DFT results

r2SCAN meta-GGA gives La3NiRh2Sn3 (P-62m) a nearest-neighbour bond length d(Ni–Sn) of 2.75 Å, a nearest-neighbour bond length d(Rh–Sn) of 2.93 Å and a nearest-neighbour bond length d(La–Rh) of 3.07 Å.
WC predicts that a neutral vacancy on the Zr sublattice in vacancy-ordered double perovskite rubidium hexachlorozirconate (36-atom cell, from the pure elements) (remark: doubtful: it includes the strain energy of another functional's geometry) has a defect formation energy of 13.87 eV.
r2SCAN meta-GGA predicts that Ta6MoCr (I4/mmm) has an absorption cross section per particle volume (C_abs/V) for a small sphere immersed in water, 400 to 700 nm of 13 μm²/μm³ and an absorption cross section per particle volume (C_abs/V) for a small sphere immersed in water, 700 to 1350 nm of 5.4 μm²/μm³.
r2SCAN+rVV10 gives La6PTe3S2 (C2/m) an unscreened Drude plasma frequency ħω_p of 2.58 eV, a minimum principal-axis bare plasma energy ħω_p,min of 1.76 eV, a position of the lowest plasmon resonance of 1.88 eV, an optical transparency window width ΔE above the plasmon of 0.00 eV, a solar absorptivity of the opaque material of 55 % and a visible transmittance T_vis at a film thickness of 10 nm of 75 %.
Ziman's formula (on r2SCAN's electron-phonon coupling, with PBEsol's spin-orbit correction) gives Sr2PtCu (P21/m) a (1/ρ)(dρ/dT) of the phonon-limited resistivity at 300 K in r2SCAN with any SOC correction of 0.344 % per K.
DFT (PBEsol) gives Ga2BP2Sb (F222) an average volume per atom of 19.2 Å^3/atom.
r2SCAN meta-GGA predicts that Na3CrV3S8 (R3m) has an electronic density of states at the Fermi level N(EF) of 0.24 per eV per atom.
HSE12s predicts that SrLa2 (10-10) (P-3m1) (16.4 Å film) has a near-Fermi-level density of states (DOS, window half-width ≈ 0.2 eV) of 1.226 states/eV per atom.
r2SCAN meta-GGA gives Ag2HfGeO5 (Pna21) an average volume per atom of 13.3 Å^3/atom.
r2SCAN meta-GGA gives Ca5GaSi2 (I4/mcm) an electric field gradient Vzz at Si of -2.46 ×10²¹ V/m² and a Si quadrupolar asymmetry parameter ηQ of 0.81.
r2SCAN meta-GGA gives Ni4Rh4Pt (I4/mmm) a real dielectric function ε1(633 nm) of -17 and a dielectric loss factor ε″ at 633 nm wavelength of 30.
r2SCAN meta-GGA predicts that Ba2SnBi2 (Immm) has a near-Fermi-level density of states (DOS, window half-width ≈ 0.2 eV) of 0.436 states/eV per atom.
HSE12s gives NbCrPt14 (P-1) a magnetic moment per atom of 0.12 μB/atom.
HSE06 + SOC predicts that CuPt-ordered GaAs0.5P0.5 has a Seebeck coefficient at zero doping and 900 K with 1/τ(E) ∝ DOS(E) of -360 uV/K.
r2SCAN+rVV10 shifted to the HSE06 gap gives FrCeS2 (P63/mmc) a direct optical absorption onset E_onset at 1 μm⁻¹ of 2.92 eV, a calculated E_onset − Eg of 0.06 eV, a direct optical absorption onset E_onset at 10 μm⁻¹ of 5.31 eV, a direct absorption coefficient at 589 nm of 0.00 per μm and a photovoltaic efficiency limit of a 0.5 μm film from direct optical transitions of 4.8 %.
r2SCAN meta-GGA gives TaTc (Pm-3m) a K0 of 273 GPa.
r2SCAN with HSE06 band edges gives the C self-interstitial in rhombohedral aluminium carbide an unpaired-spin count for q = +4 of 0.00, an unpaired-spin count for q = +2 of 0.00, an unpaired-spin count for q = +1 of 1, an unpaired-spin count for q = 0 of 0.00, an unpaired-spin count for q = -1 of 1 and an unpaired-spin count for q = -2 of 0.00.
r2SCAN meta-GGA gives Y2Zn2InAl (Cm) a volume magnetization μ0M of 0.023 T and a spin polarization P at the Fermi energy of 23 %.
r2SCAN+rVV10 predicts that Mo2C (101) [Pbcn] on a V2O5 (001) [P21/m] substrate (remark: this method failed a lab check: work of separation) has a work of interfacial separation of 3.11 J m⁻².
SevenNet-0 (machine-learned potential) gives HfZrN2O (I4mm) (remark: without LO-TO splitting) a highest Γ-point phonon frequency of 670 cm-1.
r2SCAN with HSE06 band edges gives Al on Hf's site in HfTiO4 (P-1) a (+2/+3) level's depth below the conduction band minimum of 4.89 eV, a (+1/+2) level relative to the valence band maximum of 0.78 eV, a (+1/+2) level's depth below the conduction band minimum of 4.13 eV, a (-1/+1) level relative to the valence band maximum of 1.23 eV and a (-1/+1) level's depth below the conduction band minimum of 3.68 eV.
r2SCAN+U gives Li2MoTcO6 (R3) a resultant moment per magnetic site with spin orientations relaxed of 0.00 μ_B.
r2SCAN meta-GGA gives LiLuPtPb (F-43m) a number of electrons in occupied 6s states per Pb atom of 1.4, a centre of gravity of the occupied Pb 6s states with respect to the Fermi energy of -9.61 eV, a number of electrons in occupied 6p states per Pb atom of 3.2 and a centre of gravity of the occupied Pb 6p states with respect to the Fermi energy of -3.24 eV.
r2SCAN+rVV10 gives CsNaLiSb (P21/m) a hole eff. mass (b direction) of 0.25 m_e, a hole mass parallel to the c-axis of 1.8 m_e and a mh* (⊥ bc plane) of 12 m_e.
r2SCAN + SOC gives (H3O)(H2)Cl·2H2O (Cc) a r2SCAN Eg w/ SOC of 6.71 eV.
r2SCAN+rVV10 gives Be2(BO3)(OH)·H2O (P1) a nearest-neighbour bond length d(H–O) of 0.97 Å, a nearest-neighbour bond length d(B–O) of 1.37 Å and a nearest-neighbour bond length d(Be–O) of 1.60 Å.
r2SCAN + SOC predicts that electrons in Sr3Sn2O7 (I4/mmm) has a thermopower S with 1e+18 carriers/cm³ at 600 K of -451 uV/K, a thermopower S with 1e+19 carriers/cm³ at 600 K of -257 uV/K and a thermopower S with 1e+20 carriers/cm³ at 600 K of -97 uV/K.
r2SCAN meta-GGA gives BaYMgNbO6 (P1) an E above hull of 87 meV/atom, a cohesive energy per atom of 6.39 eV/atom and a calculated density of 5.70 g cm⁻³.
r2SCAN meta-GGA predicts that BaSr4Zn (P4/mmm) has an unscreened Drude plasma frequency ħω_p of 2.63 eV, a minimum principal-axis bare plasma energy ħω_p,min of 1.66 eV, a position of the lowest plasmon resonance of 8.06 eV, a plasmonic figure of merit −ε′/ε″ at 633 nm of 1.0, a solar absorptivity of the opaque material of 40 % and a visible transmittance T_vis at a film thickness of 10 nm of 55 %.
r2SCAN with HSE06 band edges predicts that Fe replacing Hf in Bi6HfO8(PO4)2 (C2) (remark: further charges may be stable) has an emission linewidth at 300 K for electron capture by the 0 charge state of 0.71 eV.
r2SCAN meta-GGA predicts that MnFeP2 (P21/m) has an average volume per atom of 11.8 Å^3/atom.
r2SCAN meta-GGA predicts that CaF2-type PtGa2 (remark: without LO-TO splitting) has a highest Γ-point phonon frequency of 168 cm-1.